* MnCrS2 (C2/m): r2SCAN meta-GGA density ρ 4.15 g cm⁻³, signed distance to the hull of all other phases (positive above) 59 meV atom⁻¹, atomization energy per atom 4.12 eV atom⁻¹
* beta-PbTeO3: HSE06 with spin-orbit coupling HSE06 Rashba coefficient α_R at the CBM 0.57 eV Å, HSE06 single-axis weight of the spin polarisation at the bottom of the conduction band 44 %, overall weight of one spin axis in the CB-edge spin texture with the HSE06 hybrid functional 44 %, valley splitting Δ_v of the valence band edge at the HSE06 level 0.000 meV, direct–fundamental bandgap difference ΔE_g in HSE06 with SOC 0.29 eV